Calculated properties

Compound; Space group; Case; Functional; Remark; Result
KMgIrCl6; P312; on the lattice of RbMgIrCl6; DFT (r2SCAN); -; calculated band-gap energy 2.56 eV
CsCl-type PrCd(100) on top of rock-salt LiF(100); -; -; r²SCAN+rVV10; this method failed a lab check: work of separation; work of separation per unit area 0.357 J/m²
periclase (magnesium monoxide); -; B substituting for Mg paired with B substituting for Mg; hybrid DFT (HSE06); some electrons of B_Mg(-2) may be the host's own; E_bind for n-type limit, E_F = E_c (energy released on pairing) 4.21 eV
C16H48Si8; P-1; -; r²SCAN+rVV10; -; E(VB) − E(VB−1) 0.44 eV
In1 Ti1 Zr2; C2/m; -; r²SCAN + spin-orbit coupling; -; "MAE per unit volume 0.13 MJ/m³; magnetic anisotropy energy (MAE) 0.070 meV per magnetic atom"
Au2 Ba1 Ge1 S4; Pban; -; hybrid DFT (HSE06); -; calculated direct band gap 2.48 eV
HgCd2O3; R-3m; -; r²SCAN + spin-orbit coupling; -; "spin splitting ΔE_VB 0.00 meV; coefficient α of the SOC-induced valence-band spin splitting 0.00 eV Å; conduction-band spin splitting 0.00 meV; conduction-band spin-splitting coefficient α 0.00 eV Å"
Cl1 O3 Se1 Tm1; Pnma; -; DFT (r2SCAN); 4f levels left out; "energy above the ground-state hull 0.0 meV atom⁻¹; density ρ 5.14 g/cm³"